DFT results

Compound & Space group & Theory & Result \\
\hline
C₄TaZr₅ & #156 & PW91 & conventional cell volume (Z = 1) 154.4 Å³ \\
FeB-type YPt & Pnma & r²SCAN+rVV10 & conventional cell volume (Z = 4) 174.2 Å³ \\
NiPt₂Zn & #123 & DFT-PBE & conventional cell volume 55.96 Å³; number of atoms in the cell 4 \\
MgPb₃S₃Se & #160 & DFT-HSE06 & conventional cell volume (hexagonal axes) 598.1 Å³; number of formula units Z 3; volume per atom 24.92 Å³ \\
Rh₃Zn₅ & #65 & DFT-r2SCAN & conventional cell volume (Z = 2) 214.2 Å³ \\
orthorhombic HoMnO₃ & - & r²SCAN+U & conventional cell volume 224.2 Å³; number of formula units Z 4; volume per atom 11.21 Å³ \\
MgO₆V₂ & #12 & DFT-PBEsol & conventional cell volume 236.7 Å³; number of formula units Z 2 \\
HfVAu4 & P4/mmm & DFT-PBEsol & conventional cell volume 102.2 Å³; number of atoms in the cell 6 \\
TlBiSe2 & R-3m & DFT-PBE & conventional cell volume (hexagonal axes, Z = 6) 793.2 Å³ \\
Be₂SSe & #31 & DFT-HSE06 & conventional cell volume 125.2 Å³; number of formula units Z 2 \\
Al₂Ba & #227 & r²SCAN+SOC & conventional cell volume (24 atoms) 616.5 Å³ \\
ClZr & #225 & DFT-r2SCAN & conventional cell volume 145.0 Å³; number of formula units Z 4; volume per atom 18.12 Å³ \\